Computed values

crystal & space group & system & functional & remark & result \\
\hline
tetragonal thulium vanadate (TmVO$_4$) & No. 141 & holes & hybrid DFT (HSE06) & - & Seebeck coefficient (1e+18 cm⁻³ doping, 900 K) 865 μV K⁻¹; Seebeck coefficient (1e+19 cm⁻³ doping, 900 K) 667 μV K⁻¹; Seebeck coefficient (1e+20 cm⁻³ doping, 900 K) 469 μV K⁻¹; Seebeck coefficient (1e+21 cm⁻³ doping, 900 K) 275 μV K⁻¹ \\
rhombohedral barium lanthanum oxide Ba$_3$La$_4$O$_9$ & No. 146 & conduction electrons & HSE06 with spin–orbit coupling & - & Seebeck coefficient (1e+18 cm⁻³ doping, 900 K) -562 μV K⁻¹; Seebeck coefficient (1e+19 cm⁻³ doping, 900 K) -365 μV K⁻¹; Seebeck coefficient (1e+20 cm⁻³ doping, 900 K) -177 μV K⁻¹; Seebeck coefficient (1e+21 cm⁻³ doping, 900 K) -20 μV K⁻¹ \\
rhombohedral Sb$_2$SiTe$_4$ & No. 166 & conduction electrons & r2SCAN with spin–orbit coupling & The undoped crystal's own electrons and holes change the coefficient by 10 μV/K or more up to 10¹⁹ per cm³ at 300 K, up to 10²⁰ at 600 K and up to 10²⁰ at 900 K, and the second set's often at heavier doping and lower temperature too. Those values, of which some even have their sign reversed, hang on the gap, and on giving electrons and holes the same relaxation time. r2SCAN usually makes a gap too narrow. HSE06 gives these bands a gap of 0.13 eV & Seebeck coefficient (1e+20 cm⁻³ doping, 900 K) -142 μV K⁻¹; Seebeck coefficient (1e+21 cm⁻³ doping, 900 K) -142 μV K⁻¹ \\
β-germanium disulfide & No. 14 & holes & r2SCAN with spin–orbit coupling & - & Seebeck coefficient (1e+18 cm⁻³ doping, 900 K) 759 μV K⁻¹; Seebeck coefficient (1e+19 cm⁻³ doping, 900 K) 560 μV K⁻¹; Seebeck coefficient (1e+20 cm⁻³ doping, 900 K) 362 μV K⁻¹; Seebeck coefficient (1e+21 cm⁻³ doping, 900 K) 164 μV K⁻¹ \\
tetragonal strontium tungstate (SrWO$_4$) & No. 125 & holes & r2SCAN with spin–orbit coupling & - & Seebeck coefficient (1e+18 cm⁻³ doping, 900 K) 876 μV K⁻¹; Seebeck coefficient (1e+19 cm⁻³ doping, 900 K) 678 μV K⁻¹; Seebeck coefficient (1e+20 cm⁻³ doping, 900 K) 479 μV K⁻¹; Seebeck coefficient (1e+21 cm⁻³ doping, 900 K) 279 μV K⁻¹ \\
orthorhombic barium lanthanum titanium oxide BaLa$_2$Ti$_3$O$_{10}$ & No. 63 & conduction electrons & HSE06 with spin–orbit coupling & - & Seebeck coefficient (1e+18 cm⁻³ doping, 900 K) -570 μV K⁻¹; Seebeck coefficient (1e+19 cm⁻³ doping, 900 K) -372 μV K⁻¹; Seebeck coefficient (1e+20 cm⁻³ doping, 900 K) -176 μV K⁻¹ \\
monoclinic calcium pentafluoroaluminate (CaAlF$_5$) & No. 14 & holes & HSE06 with spin–orbit coupling & The holes are so heavy that they may hop rather than move in bands, which the calculation assumes & Seebeck coefficient (1e+18 cm⁻³ doping, 900 K) 860 μV K⁻¹; Seebeck coefficient (1e+19 cm⁻³ doping, 900 K) 662 μV K⁻¹; Seebeck coefficient (1e+20 cm⁻³ doping, 900 K) 464 μV K⁻¹; Seebeck coefficient (1e+21 cm⁻³ doping, 900 K) 263 μV K⁻¹ \\
orthorhombic calcium stannate (CaSnO$_3$) & No. 74 & holes & HSE06 with spin–orbit coupling & - & Seebeck coefficient (1e+18 cm⁻³ doping, 900 K) 854 μV K⁻¹; Seebeck coefficient (1e+19 cm⁻³ doping, 900 K) 656 μV K⁻¹; Seebeck coefficient (1e+20 cm⁻³ doping, 900 K) 458 μV K⁻¹; Seebeck coefficient (1e+21 cm⁻³ doping, 900 K) 266 μV K⁻¹ \\
rhombohedral CdGaPS & No. 160 & conduction electrons & HSE06 with spin–orbit coupling & - & Seebeck coefficient (1e+18 cm⁻³ doping, 900 K) -390 μV K⁻¹; Seebeck coefficient (1e+19 cm⁻³ doping, 900 K) -205 μV K⁻¹; Seebeck coefficient (1e+20 cm⁻³ doping, 900 K) -98 μV K⁻¹ \\
AgInZrS4 & Imma & holes & r2SCAN with spin–orbit coupling & The undoped crystal's own electrons and holes change the coefficient by 10 μV/K or more up to 10¹⁸ per cm³ at 900 K, and the second set's often at heavier doping and lower temperature too. Those values hang on the gap, and on giving electrons and holes the same relaxation time. r2SCAN usually makes a gap too narrow. HSE06 gives these bands a gap of 1.45 eV & Seebeck coefficient (1e+18 cm⁻³ doping, 900 K) 341 μV K⁻¹; Seebeck coefficient (1e+19 cm⁻³ doping, 900 K) 565 μV K⁻¹; Seebeck coefficient (1e+20 cm⁻³ doping, 900 K) 376 μV K⁻¹; Seebeck coefficient (1e+21 cm⁻³ doping, 900 K) 184 μV K⁻¹ \\
orthorhombic Sr$_2$MgSbAs & No. 36 & conduction electrons & r2SCAN with spin–orbit coupling & - & Seebeck coefficient (1e+18 cm⁻³ doping, 900 K) -579 μV K⁻¹; Seebeck coefficient (1e+19 cm⁻³ doping, 900 K) -386 μV K⁻¹; Seebeck coefficient (1e+20 cm⁻³ doping, 900 K) -206 μV K⁻¹; Seebeck coefficient (1e+21 cm⁻³ doping, 900 K) -90 μV K⁻¹ \\
monoclinic silicon pyrophosphate & - & conduction electrons & r2SCAN with spin–orbit coupling & - & Seebeck coefficient (1e+18 cm⁻³ doping, 900 K) -550 μV K⁻¹; Seebeck coefficient (1e+19 cm⁻³ doping, 900 K) -352 μV K⁻¹; Seebeck coefficient (1e+20 cm⁻³ doping, 900 K) -166 μV K⁻¹ \\
orthorhombic Pb$_4$SeBr$_6$ & No. 44 & conduction electrons & HSE06 with spin–orbit coupling & - & Seebeck coefficient (1e+18 cm⁻³ doping, 900 K) -624 μV K⁻¹; Seebeck coefficient (1e+19 cm⁻³ doping, 900 K) -426 μV K⁻¹; Seebeck coefficient (1e+20 cm⁻³ doping, 900 K) -236 μV K⁻¹; Seebeck coefficient (1e+21 cm⁻³ doping, 900 K) -73 μV K⁻¹ \\
monoclinic ordered PbZr$_{0.5}$Ti$_{0.5}$O$_3$ & No. 8 & conduction electrons & r2SCAN with spin–orbit coupling & - & Seebeck coefficient (1e+18 cm⁻³ doping, 900 K) -738 μV K⁻¹; Seebeck coefficient (1e+19 cm⁻³ doping, 900 K) -540 μV K⁻¹; Seebeck coefficient (1e+20 cm⁻³ doping, 900 K) -346 μV K⁻¹; Seebeck coefficient (1e+21 cm⁻³ doping, 900 K) -174 μV K⁻¹ \\
CaFe2O4-type strontium scandate & - & conduction electrons & HSE06 with spin–orbit coupling & - & Seebeck coefficient (1e+18 cm⁻³ doping, 900 K) -624 μV K⁻¹; Seebeck coefficient (1e+19 cm⁻³ doping, 900 K) -426 μV K⁻¹; Seebeck coefficient (1e+20 cm⁻³ doping, 900 K) -234 μV K⁻¹; Seebeck coefficient (1e+21 cm⁻³ doping, 900 K) -80 μV K⁻¹ \\
orthorhombic ScGeSe$_3$ & No. 36 & conduction electrons & r2SCAN with spin–orbit coupling & The undoped crystal's own electrons and holes change the coefficient by 10 μV/K or more up to 10²¹ per cm³ at 300 K, up to 10²¹ at 600 K and up to 10²¹ at 900 K, and the second set's often at heavier doping and lower temperature too. Those values, of which some even have their sign reversed, hang on the overlap, and on giving electrons and holes the same relaxation time. r2SCAN can close a real gap. HSE06 gives these bands no gap & Seebeck coefficient (1e+18 cm⁻³ doping, 900 K) -1 μV K⁻¹; Seebeck coefficient (1e+19 cm⁻³ doping, 900 K) 0 μV K⁻¹; Seebeck coefficient (1e+20 cm⁻³ doping, 900 K) 0 μV K⁻¹; Seebeck coefficient (1e+21 cm⁻³ doping, 900 K) 3 μV K⁻¹ \\
cubic barium palladium hafnium oxide Ba$_2$PdHfO$_6$ & No. 225 & conduction electrons & HSE06 with spin–orbit coupling & - & Seebeck coefficient (1e+18 cm⁻³ doping, 900 K) -775 μV K⁻¹; Seebeck coefficient (1e+19 cm⁻³ doping, 900 K) -576 μV K⁻¹; Seebeck coefficient (1e+20 cm⁻³ doping, 900 K) -378 μV K⁻¹; Seebeck coefficient (1e+21 cm⁻³ doping, 900 K) -184 μV K⁻¹ \\
orthorhombic Na$_3$BeAlSi$_2$O$_8$ & No. 18 & holes & r2SCAN with spin–orbit coupling & - & Seebeck coefficient (1e+18 cm⁻³ doping, 900 K) 831 μV K⁻¹; Seebeck coefficient (1e+19 cm⁻³ doping, 900 K) 632 μV K⁻¹; Seebeck coefficient (1e+20 cm⁻³ doping, 900 K) 433 μV K⁻¹; Seebeck coefficient (1e+21 cm⁻³ doping, 900 K) 230 μV K⁻¹ \\
monoclinic Na$_2$S$_4$O$_6$·2H$_2$O & No. 5 & conduction electrons & r2SCAN with spin–orbit coupling & - & Seebeck coefficient (1e+18 cm⁻³ doping, 900 K) -734 μV K⁻¹; Seebeck coefficient (1e+19 cm⁻³ doping, 900 K) -535 μV K⁻¹; Seebeck coefficient (1e+20 cm⁻³ doping, 900 K) -335 μV K⁻¹; Seebeck coefficient (1e+21 cm⁻³ doping, 900 K) -125 μV K⁻¹ \\
orthorhombic barium copper scandium selenide BaCuScSe$_3$ & No. 63 & conduction electrons & r2SCAN with spin–orbit coupling & The undoped crystal's own electrons and holes change the coefficient by 10 μV/K or more up to 10¹⁸ per cm³ at 900 K, and the second set's often at heavier doping and lower temperature too. Those values hang on the gap, and on giving electrons and holes the same relaxation time. r2SCAN usually makes a gap too narrow. HSE06 gives these bands a gap of 1.37 eV & Seebeck coefficient (1e+18 cm⁻³ doping, 900 K) -406 μV K⁻¹; Seebeck coefficient (1e+19 cm⁻³ doping, 900 K) -416 μV K⁻¹; Seebeck coefficient (1e+20 cm⁻³ doping, 900 K) -230 μV K⁻¹; Seebeck coefficient (1e+21 cm⁻³ doping, 900 K) -86 μV K⁻¹ \\
SrAl4Sb2O12 & I4/m & holes & r2SCAN with spin–orbit coupling & - & Seebeck coefficient (1e+18 cm⁻³ doping, 900 K) 706 μV K⁻¹; Seebeck coefficient (1e+19 cm⁻³ doping, 900 K) 507 μV K⁻¹; Seebeck coefficient (1e+20 cm⁻³ doping, 900 K) 310 μV K⁻¹; Seebeck coefficient (1e+21 cm⁻³ doping, 900 K) 124 μV K⁻¹ \\
monoclinic Sr$_2$Bi$_2$O$_2$S$_3$ & No. 12 & holes & HSE06 with spin–orbit coupling & - & Seebeck coefficient (1e+18 cm⁻³ doping, 900 K) 626 μV K⁻¹; Seebeck coefficient (1e+19 cm⁻³ doping, 900 K) 429 μV K⁻¹; Seebeck coefficient (1e+20 cm⁻³ doping, 900 K) 244 μV K⁻¹; Seebeck coefficient (1e+21 cm⁻³ doping, 900 K) 97 μV K⁻¹ \\
orthorhombic BaYAuTeSe$_2$ & No. 63 & holes & HSE06 with spin–orbit coupling & - & Seebeck coefficient (1e+18 cm⁻³ doping, 900 K) 599 μV K⁻¹; Seebeck coefficient (1e+19 cm⁻³ doping, 900 K) 402 μV K⁻¹; Seebeck coefficient (1e+20 cm⁻³ doping, 900 K) 211 μV K⁻¹; Seebeck coefficient (1e+21 cm⁻³ doping, 900 K) 71 μV K⁻¹ \\
monoclinic La$_2$O$_2$(O$_2$) & No. 12 & holes & r2SCAN with spin–orbit coupling & - & Seebeck coefficient (1e+18 cm⁻³ doping, 900 K) 868 μV K⁻¹; Seebeck coefficient (1e+19 cm⁻³ doping, 900 K) 670 μV K⁻¹; Seebeck coefficient (1e+20 cm⁻³ doping, 900 K) 472 μV K⁻¹; Seebeck coefficient (1e+21 cm⁻³ doping, 900 K) 274 μV K⁻¹ \\
monoclinic Bi(SO$_4$)F & No. 12 & holes & r2SCAN with spin–orbit coupling & - & Seebeck coefficient (1e+18 cm⁻³ doping, 900 K) 776 μV K⁻¹; Seebeck coefficient (1e+19 cm⁻³ doping, 900 K) 578 μV K⁻¹; Seebeck coefficient (1e+20 cm⁻³ doping, 900 K) 379 μV K⁻¹; Seebeck coefficient (1e+21 cm⁻³ doping, 900 K) 181 μV K⁻¹ \\
cubic strontium bismuth oxide Sr$_4$Bi$_6$O$_{19}$ & No. 197 & conduction electrons & r2SCAN with spin–orbit coupling & The undoped crystal's own electrons and holes change the coefficient by 10 μV/K or more up to 10¹⁹ per cm³ at 900 K, and the second set's often at heavier doping and lower temperature too. Those values hang on the gap, and on giving electrons and holes the same relaxation time. r2SCAN usually makes a gap too narrow. HSE06 gives these bands a gap of 1.57 eV & Seebeck coefficient (1e+18 cm⁻³ doping, 900 K) -377 μV K⁻¹; Seebeck coefficient (1e+19 cm⁻³ doping, 900 K) -309 μV K⁻¹; Seebeck coefficient (1e+20 cm⁻³ doping, 900 K) -144 μV K⁻¹ \\
β-diplatinum silicide & - & conduction electrons & HSE06 with spin–orbit coupling & - & Seebeck coefficient (1e+18 cm⁻³ doping, 900 K) 21 μV K⁻¹; Seebeck coefficient (1e+19 cm⁻³ doping, 900 K) 21 μV K⁻¹; Seebeck coefficient (1e+20 cm⁻³ doping, 900 K) 21 μV K⁻¹; Seebeck coefficient (1e+21 cm⁻³ doping, 900 K) 20 μV K⁻¹ \\
hexagonal SrSnSi$_3$O$_9$ & No. 188 & conduction electrons & HSE06 with spin–orbit coupling & - & Seebeck coefficient (1e+18 cm⁻³ doping, 900 K) -547 μV K⁻¹; Seebeck coefficient (1e+19 cm⁻³ doping, 900 K) -350 μV K⁻¹; Seebeck coefficient (1e+20 cm⁻³ doping, 900 K) -168 μV K⁻¹ \\
rhombohedral Bi$_2$TeS$_2$ & No. 160 & holes & r2SCAN with spin–orbit coupling & The undoped crystal's own electrons and holes change the coefficient by 10 μV/K or more up to 10¹⁸ per cm³ at 300 K, up to 10¹⁹ at 600 K and up to 10²⁰ at 900 K, and the second set's often at heavier doping and lower temperature too. Those values, of which some even have their sign reversed, hang on the gap, and on giving electrons and holes the same relaxation time. r2SCAN usually makes a gap too narrow. HSE06 gives these bands a gap of 0.31 eV & Seebeck coefficient (1e+18 cm⁻³ doping, 900 K) -43 μV K⁻¹; Seebeck coefficient (1e+20 cm⁻³ doping, 900 K) 274 μV K⁻¹; Seebeck coefficient (1e+21 cm⁻³ doping, 900 K) 157 μV K⁻¹ \\
monoclinic lithium hexatitanate (Li$_2$Ti$_6$O$_{13}$) & No. 12 & conduction electrons & r2SCAN with spin–orbit coupling & The electrons are so heavy that they may hop rather than move in bands, which the calculation assumes & Seebeck coefficient (1e+18 cm⁻³ doping, 900 K) -867 μV K⁻¹; Seebeck coefficient (1e+19 cm⁻³ doping, 900 K) -669 μV K⁻¹; Seebeck coefficient (1e+20 cm⁻³ doping, 900 K) -470 μV K⁻¹; Seebeck coefficient (1e+21 cm⁻³ doping, 900 K) -272 μV K⁻¹ \\
Ga2SbAs & I-42d & holes & HSE06 with spin–orbit coupling & - & Seebeck coefficient (1e+18 cm⁻³ doping, 900 K) 577 μV K⁻¹; Seebeck coefficient (1e+19 cm⁻³ doping, 900 K) 387 μV K⁻¹; Seebeck coefficient (1e+20 cm⁻³ doping, 900 K) 207 μV K⁻¹; Seebeck coefficient (1e+21 cm⁻³ doping, 900 K) 85 μV K⁻¹ \\
tetragonal gallium(III) telluride (Ga$_2$Te$_3$) & No. 109 & conduction electrons & HSE06 with spin–orbit coupling & - & Seebeck coefficient (1e+18 cm⁻³ doping, 900 K) -658 μV K⁻¹; Seebeck coefficient (1e+19 cm⁻³ doping, 900 K) -460 μV K⁻¹; Seebeck coefficient (1e+20 cm⁻³ doping, 900 K) -267 μV K⁻¹; Seebeck coefficient (1e+21 cm⁻³ doping, 900 K) -95 μV K⁻¹ \\